DFT (PBEsol) run on TlHgInBr₆ (P312, no. 149) finished: unit cell volume (9 atoms) = 306.0 Å³, volume per atom = 34.00 Å³
hybrid DFT (HSE06) run on LuGaO₃ (R3̄c, no. 167) finished: unit cell volume (hexagonal axes, Z = 6) = 322.7 Å³
r²SCANh run on Sr₂MgMn₂P₂O₂ (I4/mmm, no. 139) finished: unit cell volume = 306.0 Å³, number of formula units Z = 2
DFT (PBEsol) run on CaSc₃AsSe₃ (Pm3̄m, no. 221) finished: unit cell volume = 166.0 Å³, number of atoms in the cell = 8, volume per atom = 20.75 Å³